Calculated properties

PBEsol run on PbSi7 [P-43m] finished: cell volume V = 175.6 Å³, number of atoms in the cell = 8